DFT results

Compound & Space group & Functional & Result \\
\hline
Ba$_{2}$Ag$_{2}$SeSF$_{2}$ & P4mm & DFT-r2SCAN & minimum Ba–F interatomic distance 2.64 Å; minimum Ag–S interatomic distance 2.69 Å; minimum Ag–Se interatomic distance 2.77 Å \\
Rb$_{2}$Tl$_{3}$PuO$_{6}$ & C2/m & DFT-r2SCAN & minimum Pu–O interatomic distance 1.94 Å; minimum Tl–O interatomic distance 2.46 Å; minimum Rb–O interatomic distance 2.80 Å \\
Sc2Pd3Cu & P-3m1 & DFT-r2SCAN & minimum Sc–Pd interatomic distance 2.65 Å; minimum Pd–Cu interatomic distance 2.66 Å \\
RbMgCrCl$_{6}$ & P312 & r2SCAN+U+rVV10 & minimum Cr–Cl interatomic distance 2.36 Å; minimum Mg–Cl interatomic distance 2.49 Å; minimum Rb–Cl interatomic distance 3.23 Å \\
Sc$_{4}$RuGa$_{3}$ & P4/mmm & DFT-r2SCAN & minimum Sc–Ru interatomic distance 2.77 Å; minimum Sc–Ga interatomic distance 2.87 Å \\
Sr$_{3}$Zn$_{2}$In$_{9}$ & Immm & DFT-r2SCAN & minimum Zn–In interatomic distance 2.84 Å; d$_{NN}$(In–In) 2.93 Å; minimum Sr–Zn interatomic distance 3.38 Å; minimum Sr–In interatomic distance 3.47 Å \\
NaPr$_{3}$Ge$_{4}$O$_{13}$ & P$\bar{1}$ & DFT-r2SCAN & minimum Ge–O interatomic distance 1.70 Å; minimum Pr–O interatomic distance 2.29 Å; minimum Na–O interatomic distance 2.32 Å \\
Sc$_{4}$BiSbTe$_{2}$ & P2/m & r2SCAN+rVV10 & minimum Sc–Sb interatomic distance 2.89 Å; minimum Sc–Bi interatomic distance 2.94 Å; minimum Sc–Te interatomic distance 2.95 Å \\
YbZn$_{2}$(PO$_{4}$)$_{2}$ & P$\bar{1}$ & DFT-r2SCAN & minimum P–O interatomic distance 1.51 Å; minimum Zn–O interatomic distance 1.92 Å; minimum Yb–O interatomic distance 2.36 Å \\
Zr$_{2}$NiZn$_{16}$ & R3m & DFT-r2SCAN & d$_{NN}$(Zn–Zn) 2.47 Å; minimum Ni–Zn interatomic distance 2.55 Å; minimum Zr–Ni interatomic distance 2.87 Å; minimum Zr–Zn interatomic distance 3.01 Å \\
Sr3Zn8Ga3 & C2/m & DFT-r2SCAN & d$_{NN}$(Zn–Zn) 2.57 Å; minimum Zn–Ga interatomic distance 2.60 Å; minimum Sr–Zn interatomic distance 3.15 Å \\
Zr$_{6}$RhGa & R$\bar{3}$ & DFT-r2SCAN & d$_{NN}$(Zr–Zr) 2.71 Å; minimum Zr–Rh interatomic distance 2.86 Å; minimum Zr–Ga interatomic distance 3.03 Å \\
GaAlS3 & Pnma & DFT-r2SCAN & minimum Ga–S interatomic distance 2.27 Å; minimum Al–S interatomic distance 2.38 Å \\
Mg$_{5}$In$_{3}$ & Cmmm & DFT-r2SCAN & minimum Mg–In interatomic distance 3.07 Å \\
CrMn$_{6}$SnN$_{2}$ & P4/mmm & DFT-r2SCAN & minimum Cr–N interatomic distance 1.98 Å; minimum Mn–N interatomic distance 1.99 Å; d$_{NN}$(Mn–Mn) 2.80 Å; minimum Mn–Sn interatomic distance 2.88 Å \\
Cs$_{3}$PrAc$_{2}$Te$_{6}$ & C2/m & r2SCAN+rVV10 & minimum Pr–Te interatomic distance 3.24 Å; minimum Ac–Te interatomic distance 3.34 Å; minimum Cs–Te interatomic distance 3.80 Å \\
MnCu$_{14}$Al & Amm2 & DFT-r2SCAN & d$_{NN}$(Cu–Cu) 2.52 Å; minimum Cu–Al interatomic distance 2.53 Å; minimum Mn–Cu interatomic distance 2.55 Å \\
Ba3Y3MgSe8 & R-3m & r2SCAN+rVV10 & minimum Mg–Se interatomic distance 2.84 Å; minimum Y–Se interatomic distance 2.87 Å; minimum Ba–Se interatomic distance 3.21 Å \\
LaNiRh$_{4}$Sn$_{2}$ & R$\bar{3}$m & DFT-r2SCAN & minimum Ni–Rh interatomic distance 2.49 Å; minimum Rh–Sn interatomic distance 2.63 Å; minimum La–Rh interatomic distance 3.09 Å \\
YSc$_{12}$Al$_{3}$ & P4/mmm & DFT-r2SCAN & minimum Sc–Al interatomic distance 3.13 Å; d$_{NN}$(Sc–Sc) 3.13 Å; minimum Y–Sc interatomic distance 3.18 Å \\
Fr$_{2}$Pu$_{2}$O$_{7}$ & C2/m & r2SCAN+U & minimum Pu–O interatomic distance 1.81 Å; minimum Fr–O interatomic distance 3.04 Å \\
La$_{2}$YZrAs$_{4}$ & P2/m & r2SCAN+rVV10 & minimum Zr–As interatomic distance 2.81 Å; minimum Y–As interatomic distance 2.89 Å; minimum La–As interatomic distance 3.00 Å \\
Au6ZnGe2 & C2/m & DFT-r2SCAN & minimum Au–Ge interatomic distance 2.65 Å; minimum Au–Zn interatomic distance 2.71 Å \\
SrY2RhO6 & P21/c & DFT-r2SCAN & minimum Rh–O interatomic distance 1.95 Å; minimum Y–O interatomic distance 2.23 Å; minimum Sr–O interatomic distance 2.32 Å \\